Within r²SCAN, trigonal SrCd<sub>2</sub>P<sub>2</sub> [P-3m1] is found to have a volume of 24.1 Å³ per atom.

Ti2NbCu12 [I4/m] (at 15 GPa) was studied in HSE06, where its volume equals 11.8 Å³ per atom.